Computed values

monoclinic Li<sub>2</sub>V<sub>3</sub>WN<sub>6</sub> [#12]; r2SCAN; total magnetic moment per formula unit 0.75 μB
tetragonal RuIrO<sub>5</sub> [#136]; r2SCAN+rVV10 (remark: the magnetic order is undecided); total magnetic moment per formula unit 0.00 μB
antiperovskite Ce3AlN [Pm-3m]; r2SCAN (remark: the magnetic order is undecided); total magnetic moment per formula unit 0.00 μB
CeHCl2 [P63/mmc]; HSE06+D3(BJ) (remark: other calculations of this phase find no net moment); total magnetic moment per formula unit 1.0 μB
elpasolite Cs<sub>2</sub>KGdCl<sub>6</sub>; r2SCAN+rVV10; total magnetic moment per formula unit 7.0 μB
FeGa2Al [P21/c]; r2SCAN; total magnetic moment per formula unit 0.00 μB
tetragonal Y<sub>5</sub>Bi<sub>4</sub>Te<sub>5</sub> [#139]; r2SCAN+rVV10; total magnetic moment per formula unit 0.00 μB
orthorhombic Cr<sub>2</sub>OTeCl<sub>2</sub> [#25]; r2SCAN+rVV10 (remark: another spin order may be lower); total magnetic moment per formula unit 6.55 μB